Computed values

[r2SCAN with spin–orbit coupling] Y2CuInTe4 in Cmcm: valence spin splitting = 0.00 meV, valence spin splitting coefficient α = 0.00 eV Å, conduction spin splitting = 0.00 meV, conduction spin splitting coefficient α = 0.00 eV Å
[r2SCAN with spin–orbit coupling] Rb2CaH2Cl2 in I4/mmm, no. 139: valence spin splitting = 0.00 meV, valence spin splitting coefficient α = 0.00 eV Å, conduction spin splitting = 0.00 meV, conduction spin splitting coefficient α = 0.00 eV Å
[r2SCAN with spin–orbit coupling] Na3PO4·3H2O in R3, no. 146: valence spin splitting = 0.00 meV, conduction spin splitting = 0.00 meV
[r2SCAN with spin–orbit coupling] C10H8N2O4S in P-1: valence spin splitting = 0.00 meV, valence spin splitting coefficient α = 0.00 eV Å, conduction spin splitting = 0.00 meV, conduction spin splitting coefficient α = 0.00 eV Å
[r2SCAN with spin–orbit coupling] Ti2RhIrSb2 in Pm, no. 6: valence spin splitting = 0.00 meV, conduction spin splitting = 0.00 meV
[r2SCAN with spin–orbit coupling] PbCd(CO3)2 in R-3, no. 148: valence spin splitting = 0.00 meV, valence spin splitting coefficient α = 0.00 eV Å, conduction spin splitting = 0.00 meV, conduction spin splitting coefficient α = 0.00 eV Å
[r2SCAN with spin–orbit coupling] K2N2SO5 in Pnma, no. 62: valence spin splitting = 0.00 meV, valence spin splitting coefficient α = 0.00 eV Å, conduction spin splitting = 0.00 meV, conduction spin splitting coefficient α = 0.00 eV Å
[r2SCAN with spin–orbit coupling] C35H38O5 in P1, no. 1: valence spin splitting = 1 meV, conduction spin splitting = 0.00 meV
[r2SCAN with spin–orbit coupling] KVO2(IO3)2 in P21/c, no. 14: valence spin splitting = 0.00 meV, valence spin splitting coefficient α = 0.00 eV Å, conduction spin splitting = 0.00 meV, conduction spin splitting coefficient α = 0.00 eV Å
[r2SCAN with spin–orbit coupling] C6H18Cl3InO3S3 in P-1, no. 2: valence spin splitting = 0.00 meV, valence spin splitting coefficient α = 0.00 eV Å, conduction spin splitting = 0.00 meV, conduction spin splitting coefficient α = 0.00 eV Å
[r2SCAN with spin–orbit coupling] C10H10N2NaO4ReS2 in P-1, no. 2: valence spin splitting = 0.00 meV, valence spin splitting coefficient α = 0.00 eV Å, conduction spin splitting = 0.00 meV, conduction spin splitting coefficient α = 0.00 eV Å
[r2SCAN with spin–orbit coupling] sodium scandium diphosphate in P21/c, no. 14: valence spin splitting = 0.00 meV, valence spin splitting coefficient α = 0.00 eV Å, conduction spin splitting = 0.00 meV, conduction spin splitting coefficient α = 0.00 eV Å